DFT results

* La(CO3)(OH) in P212121: DFT-r2SCAN unit cell volume 321.4 Å³, number of atoms in the cell 28, volume per atom 11.48 Å³
* Y2Pt2Zn in Immm: DFT-PBEsol unit cell volume 200.1 Å³, number of atoms in the cell 10
* CdAg in I4₁/amd, tetragonal: PBEsol+D3(BJ) unit cell volume 138.0 Å³, number of atoms in the cell 8
* PbHgSnS₃ in P3m1, trigonal: N12 unit cell volume 141.0 Å³, number of atoms in the cell 6
* PtSe2 in Pa-3: r2SCAN+rVV10 unit cell volume 235.0 Å³, number of formula units Z 4
* Ni₂CuAl₃ in Pm, monoclinic: EAM (force field) (remark: doubtful: it relaxed to a cell whose proportions differ from the given one's by over 8%) unit cell volume 84.76 Å³, number of atoms in the cell 6
* TaV2 in P63/mmc: DFT-r2SCAN unit cell volume 178.9 Å³, number of formula units Z 4
* monoclinic B2S3 in P21/c: vdW-DF-cx unit cell volume (Z = 8) 774.4 Å³